Computed values

PBE0 run on β-Si3N4 in No. 176, complex of silicon-site boron and silicon-site carbon finished: donor level (+1/0) above Ev = 0.97 eV, acceptor level (0/−1) above Ev = 1.79 eV, double acceptor level (−1/−2) above Ev = 4.81 eV, triple acceptor level (−2/−3) above Ev = 5.18 eV
r2SCAN meta-GGA run on MgO, magnesium-site titanium finished: double donor level (+2/+1) above Ev = 2.60 eV, donor level (+1/0) above Ev = 4.23 eV
r2SCAN with HSE06 band edges run on tetragonal ordered ZnGe0.5Si0.5N2 in No. 82, zinc-site aluminum, on the 2a site, fractional coordinates 0, 0, 0 finished: donor level (+1/0) above Ev = 3.96 eV, donor level (+1/0) below Ec = 0.04 eV
r2SCAN with HSE06 band edges run on monoclinic Al2Ge2O7 in No. 15, germanium-site gallium finished: donor level (+1/0) above Ev = 0.49 eV, donor level (+1/0) below Ec = 5.13 eV, acceptor level (0/−1) above Ev = 1.66 eV, acceptor level (0/−1) below Ec = 3.97 eV
r2SCAN+rVV10 with HSE06 band edges run on orthorhombic ordered Bi2Se1.5S1.5 in No. 26, bismuth vacancy, on the 2a site, fractional coordinates 0, 0.09, 0 finished: transition level (+3/+1) above Ev = 0.44 eV, transition level (+3/+1) below Ec = 1.24 eV, transition level (+1/−3) above Ev = 0.79 eV, transition level (+1/−3) below Ec = 0.89 eV
HSE06 hybrid DFT run on triclinic La4Zr3O12 in No. 1, interstitial hydrogen atom finished: transition level (+1/−1) above Ev = 3.50 eV, transition level (+1/−1) below Ec = 1.97 eV
DD-RSH-CAM run on defect chalcopyrite ZnGa2S4 in I-4, S on Zn's site finished: transition level (+4/+3) above Ev = 0.07 eV, transition level (+4/+3) below Ec = 4.08 eV, donor level (+1/0) above Ev = 1.06 eV, donor level (+1/0) below Ec = 3.10 eV, transition level (0/−2) above Ev = 2.58 eV, transition level (0/−2) below Ec = 1.57 eV
r2SCAN meta-GGA run on amorphous Ga2O3, interstitial Ti, mean over sites (remark: the same calculation in HSE06 failed its lab check; a learned potential made the glass; only 1 of 6 sites gave a value) finished: donor level (+1/0) above Ev = 2.26 eV, transition level (+2/0) above Ev = 2.56 eV
r2SCAN meta-GGA run on monoclinic ZrO2, complex of zirconium-site calcium and oxygen-site chlorine (remark: the host may rearrange around Ca_Zr–Cl_O(+1)) finished: transition level (+1/−1) above Ev = 0.47 eV
HSE06 hybrid DFT run on rutile GeO2, complex of oxygen-site nitrogen and germanium-site silicon (remark: N_O–Si_Ge(+5) may not be converged; N_O–Si_Ge(+4) has rearranged away from the named sites) finished: transition level (+5/+4) above Ev = 0.35 eV, transition level (+5/+4) below Ec = 3.39 eV
r2SCAN with HSE06 band edges run on Na2Cu2ZrS4 in C2/m, Zr on Cu's site (remark: further charges may be stable) finished: triple donor level (+3/+2) above Ev = 0.62 eV, triple donor level (+3/+2) below Ec = 0.11 eV, double donor level (+2/+1) above Ev = 0.68 eV, double donor level (+2/+1) below Ec = 0.05 eV, donor level (+1/0) above Ev = 0.72 eV, donor level (+1/0) below Ec = 0.01 eV
HSE06 hybrid DFT run on orthorhombic Cs2Te2 in No. 55, tellurium-site selenium finished: acceptor level (0/−1) above Ev = 1.70 eV, acceptor level (0/−1) below Ec = 0.13 eV, double acceptor level (−1/−2) above Ev = 1.72 eV, double acceptor level (−1/−2) below Ec = 0.11 eV
HSE06 hybrid DFT run on chalcopyrite CdGeP2, germanium-on-cadmium antisite defect finished: double donor level (+2/+1) above Ev = 0.83 eV, double donor level (+2/+1) below Ec = 0.84 eV, donor level (+1/0) above Ev = 1.03 eV, donor level (+1/0) below Ec = 0.64 eV
r2SCAN with HSE06 band edges run on cubic KY3F10, interstitial fluorine finished: donor level (+1/0) above Ev = 1.10 eV, donor level (+1/0) below Ec = 8.06 eV, acceptor level (0/−1) above Ev = 1.73 eV, acceptor level (0/−1) below Ec = 7.43 eV
HSE06 hybrid DFT run on zinc-blende BeSe, beryllium vacancy finished: double acceptor level (−1/−2) above Ev = 1.40 eV, double acceptor level (−1/−2) below Ec = 2.09 eV
HSE06 hybrid DFT run on alpha-V2O5 in Pmmn, interstitial O (remark: further charges may be stable) finished: transition level (0/−2) above Ev = 2.92 eV, transition level (0/−2) below Ec = 0.45 eV
HSE06 hybrid DFT run on ZnBeTe2 in Pmn21, Li on Zn's site finished: acceptor level (0/−1) above Ev = 0.06 eV, acceptor level (0/−1) below Ec = 2.56 eV
DD-RSH-CAM run on lithium niobate-type ZnGeO3, interstitial hydrogen atom finished: donor level (+1/0) above Ev = 4.95 eV, donor level (+1/0) below Ec = 0.01 eV
r2SCAN with HSE06 band edges run on La2O2(O2) in C2/m, Cl on O's site, site 4i at 0.43 0 0.57 finished: donor level (+1/0) above Ev = 1.73 eV, donor level (+1/0) below Ec = 3.55 eV, acceptor level (0/−1) above Ev = 1.75 eV, acceptor level (0/−1) below Ec = 3.52 eV
HSE06 hybrid DFT run on hexagonal LaHPo in No. 187, hydrogen vacancy finished: donor level (+1/0) above Ev = 1.61 eV, donor level (+1/0) below Ec = 0.62 eV
HSE06 hybrid DFT run on triclinic Li2W2O7 in No. 2, oxygen-site nitrogen, atomic position 2i: 0.05, 0.11, 0.63 finished: acceptor level (0/−1) above Ev = 2.31 eV, acceptor level (0/−1) below Ec = 2.80 eV
HSE06 hybrid DFT run on monoclinic ordered Sc0.125Al0.875N in No. 8, scandium-site thulium (remark: 4f levels left out) finished: donor level (+1/0) above Ev = 0.45 eV, donor level (+1/0) below Ec = 4.93 eV
DD-RSH-CAM run on monoclinic AgGaTeSe in No. 9, selenium vacancy finished: transition level (+2/0) above Ev = 0.47 eV, transition level (+2/0) below Ec = 1.17 eV, acceptor level (0/−1) above Ev = 0.90 eV, acceptor level (0/−1) below Ec = 0.74 eV, double acceptor level (−1/−2) above Ev = 1.32 eV, double acceptor level (−1/−2) below Ec = 0.32 eV
DD-RSH-CAM run on beta-ZnP2 in No. 14, phosphorus-site oxygen, crystallographic site 4e, x/a = 0.08, y/b = 0.74, z/c = 0.89 finished: donor level (+1/0) above Ev = 0.36 eV, donor level (+1/0) below Ec = 1.10 eV, acceptor level (0/−1) above Ev = 0.95 eV, acceptor level (0/−1) below Ec = 0.51 eV